DFT results

With r2SCAN+rVV10, we obtain for Sr2AgPbCl8 [P-1, no. 2] a unit-cell volume (12 atoms) of 327.0 Å³.
Calculations on K2MgCdBi2 [P-4m2, no. 115] with WC yield a unit-cell volume of 197.3 Å³ and a number of atoms in the cell of 6.
Calculations on Ga6N5P [Cm] with PET-OMat-S (machine-learned potential) yield a unit-cell volume of 313.2 Å³, a number of atoms in the cell of 24 and a volume per atom of 13.05 Å³.
Calculations on Ga4AsP3 [P-43m, no. 215] with r2SCAN+rVV10 yield a unit-cell volume (8 atoms) of 165.3 Å³.
Calculations on TiNb3CrN5 [Imm2, no. 44] with SevenNet-l3i5 (machine-learned potential) yield a unit-cell volume (Z = 2) of 206.8 Å³.
Calculations on Sr3Al2P4 [C2/c, no. 15] with r2SCAN+rVV10 yield a unit-cell volume (36 atoms) of 888.1 Å³.
With vdW-DF3-opt1, we obtain for InGa2AlSb4 [R3m, no. 160] a unit-cell volume (hexagonal axes) of 728.3 Å³ and a number of formula units Z of 3.
Calculations on Zr2NiP2 [P63/mmc, no. 194] with r2SCAN meta-GGA yield a unit-cell volume of 160.5 Å³, a number of atoms in the cell of 10 and a volume per atom of 16.05 Å³.
With r2SCAN meta-GGA, we obtain for SnPb4Ge5 [I-4] a unit-cell volume of 624.9 Å³ and a number of formula units Z of 2.
Calculations on Cu2ScAlO4 [P-3m1] with RPBE yield a unit-cell volume of 96.41 Å³, a number of atoms in the cell of 8 and a volume per atom of 12.05 Å³.
Calculations on SrRuGe3 [I4mm, no. 107] with OFR2 yield a unit-cell volume (Z = 2) of 200.3 Å³.
Calculations on Li2V7Si4S16 [P1, no. 1] with r2SCAN+rVV10 yield a unit-cell volume of 526.1 Å³ and a number of formula units Z of 1.
With rev-vdW-DF2, we obtain for CuSb2Se6 [C2/m] a unit-cell volume (Z = 2) of 451.4 Å³.
With DFT-LDA, we obtain for rammelsbergite (NiAs2) a unit-cell volume (6 atoms) of 93.52 Å³.
With SevenNet-l3i5 (machine-learned potential), we obtain for Sr6Bi3IBr2 [C2/m] a unit-cell volume of 921.7 Å³ and a number of formula units Z of 2.
With r2SCAN meta-GGA, we obtain for NaCo4O8 [I4/m, no. 87] a unit-cell volume of 244.7 Å³ and a number of atoms in the cell of 26.
With r2SCAN+rVV10, we obtain for Nb4SiTe4 [I4/mmm, no. 139] a unit-cell volume (36 atoms) of 1154 Å³.
Calculations on Sn3C9Si4 [P3m1, no. 156] with DFT (PBEsol) yield a unit-cell volume of 186.1 Å³, a number of atoms in the cell of 16 and a volume per atom of 11.63 Å³.
Calculations on Cu2PtRuO5 [P1] with r2SCAN meta-GGA yield a unit-cell volume (36 atoms) of 418.3 Å³ and a volume per atom of 11.62 Å³.
With r2SCAN meta-GGA, we obtain for Ti3Si [P63/mmc, no. 194] a unit-cell volume (Z = 2) of 123.6 Å³.
With r2SCAN+rVV10, we obtain for Y2GeI2 [R-3m] a unit-cell volume (hexagonal axes, Z = 3) of 486.6 Å³.
With DFT (PBEsol), we obtain for Ti2CSi [Pmc21] a unit-cell volume (8 atoms) of 92.84 Å³.
Calculations on Rb2InBiCl6 [R3] with HSE06 hybrid DFT yield a unit-cell volume (hexagonal axes, 30 atoms) of 1090 Å³.
With HSE06 hybrid DFT, we obtain for BaAl2O4 [Ama2, no. 40] a unit-cell volume (Z = 4) of 416.1 Å³.
Calculations on RhAu2In2Bi2 [C2/m] with r2SCAN meta-GGA yield a unit-cell volume (Z = 2) of 335.0 Å³ and a volume per atom of 23.93 Å³.
With r2SCAN+D3, we obtain for FeSi-type RuGe a unit-cell volume (8 atoms) of 112.6 Å³.
With PET-OMAD-S (machine-learned potential), we obtain for W2MoO9 [Cmmm, no. 65] a unit-cell volume (Z = 2) of 360.2 Å³.
Calculations on La2NiInC [P4/mmm, no. 123] with r2SCAN+rVV10 yield a unit-cell volume (Z = 1) of 111.6 Å³.
Calculations on AsSe2 [C2, no. 5] with r2SCAN+rVV10 yield a unit-cell volume (24 atoms) of 635.5 Å³.
Calculations on PbHg2SeTe2 [Imm2, no. 44] with MACE-MPA-0 (machine-learned potential) yield a unit-cell volume (12 atoms) of 465.5 Å³.
With MACE-MPA-0 (machine-learned potential), we obtain for A15 Mo3Pt [Pm-3n, no. 223] a unit-cell volume (8 atoms) of 125.9 Å³ and a volume per atom of 15.74 Å³.
With PBEsol+U, we obtain for zinc-blende MgS a unit-cell volume of 180.2 Å³ and a number of formula units Z of 4.